Computed values

According to SevenNet-l3i5 (machine-learned potential), Ca4CoNi3Ga8 in Cm has a cell volume V (32 atoms) of 584.7 Å³.
According to PBEsol, ZrTaN in P4/nmm has a unit cell volume of 85.02 Å³ and a number of formula units Z of 2.
At the r²SCAN level, Ti4IrCo in P4/mmm shows a conventional cell volume (6 atoms) of 89.14 Å³.
According to r²SCAN, Ti2AuIn in P4/mmm has a unit cell volume (4 atoms) of 72.40 Å³.
According to PBEsol, Rh4Ni in I4/mmm has a unit-cell volume (10 atoms) of 129.2 Å³.
At the r2SCAN+D3(BJ) level, PdPtIn2F12 in C2/m shows a unit cell volume of 441.0 Å³, a number of atoms in the cell of 32 and a volume per atom of 13.78 Å³.
According to r²SCAN, LiCa2BiO in P4/mmm has a volume of the conventional unit cell of 102.3 Å³ and a number of atoms in the cell of 5.
According to r²SCAN, Hf4CN2S2 in R-3m has a unit-cell volume (hexagonal axes) of 394.7 Å³, a number of formula units Z of 3 and a volume per atom of 14.62 Å³.
At the r²SCAN level, Sc2GeO5 in C2/c shows a conventional cell volume (32 atoms) of 352.0 Å³.
At the RPBE level, Ag2MoO4 (silver molybdate) in Fd-3m shows a unit cell volume (Z = 8) of 895.4 Å³.
According to r²SCAN, La2RhAs2 in P6_3/mmc has a volume of the conventional unit cell (Z = 2) of 250.7 Å³.
According to PBEsol, CuSbS in Pmn2_1 has a cell volume V of 113.7 Å³ and a number of atoms in the cell of 6.
At the r²SCAN level, Lu5GaS9 in P-1 shows a volume of the conventional unit cell (Z = 2) of 717.6 Å³.
According to vdW-DF3-opt2, rhombohedral LaGaO3 in R-3c has a volume of the conventional unit cell (hexagonal axes, 30 atoms) of 356.3 Å³ and a volume per atom of 11.88 Å³.
At the MACE-MPA-0 (machine-learned potential) level, NaCs4NBr2 in R-3m shows a unit cell volume (hexagonal axes) of 1005 Å³ and a number of atoms in the cell of 24.
According to r²SCAN, PuAgAsO in P4/nmm has a volume of the unit cell (8 atoms) of 141.4 Å³.
According to r²SCAN, CaInCl3 in R3m has a volume of the conventional unit cell (hexagonal axes) of 474.7 Å³ and a number of formula units Z of 3.
At the r2SCAN+U level, Fe(BF4)F in C2/c shows a conventional cell volume (28 atoms) of 366.8 Å³.
According to PET-MAD-S 1.6+D3(BJ) (machine-learned potential), Cu4Cd2HfSnS8 in Amm2 has a volume of the unit cell (Z = 2) of 663.3 Å³.
According to r²SCAN, IrPtB in Fdd2 has a conventional cell volume (Z = 16) of 600.0 Å³.
According to PET-OMat-S (machine-learned potential), CdHgS2 in P-4m2 has a unit cell volume (4 atoms) of 106.2 Å³.
According to PBE+D3(BJ), AgCu3O8 in Amm2 has a unit cell volume (Z = 2) of 255.0 Å³ and a volume per atom of 10.62 Å³.
At the LDA level, cuprite cuprous oxide shows a unit cell volume of 72.41 Å³, a number of atoms in the cell of 6 and a volume per atom of 12.07 Å³.
At the r²SCAN level, BaSiH2 in Pnma shows a unit-cell volume of 297.6 Å³, a number of atoms in the cell of 16 and a volume per atom of 18.60 Å³.